Crystal & Symmetry & System & Method & Result & measured \\
\hline
rhombohedral LuRbO2 & R-3m & element: Lu & PET-MAD, harmonic, at constant volume, on a structure that the potential relaxed and DFT didn't & harmonic heat capacity at 298 K by a learned potential 87.6 J/(mol K) & - \\
cubic zinc(II) sulfide (ZnS) & - & - & PBEsol, quasi-harmonic to first order, at constant pressure, with the electrons' part, if any & heat capacity at constant pressure at 300 K by PBEsol 45.2 J/(mol K) & heat capacity 11 cal/(mol K) (sphalerite, 298 K) \\
rhombohedral BiKF4 & R-3m & temperature: 300 & self-consistent phonons (a learned potential corrected by PBEsol, on DFT's structure as the potential relaxed it when warm) & vibrational free energy at 300 K by SCPH in a potential corrected to PBEsol -18.7 meV per atom; vibrational entropy at 300 K by SCPH in a potential corrected to PBEsol 196.2 J/(mol K); temperature from which it is stable by SCPH in a potential corrected to PBEsol 0.0 K & - \\
thiospinel Co2ZnS4 & - & - & r2SCAN, harmonic & ratio of the lowest phonon gap's upper edge to its lower (1 if there is no gap) by r2SCAN 1; zero-point energy by r2SCAN 51.2 meV per atom; vibrational entropy at 298 K by r2SCAN 153.3 J/(mol K) & - \\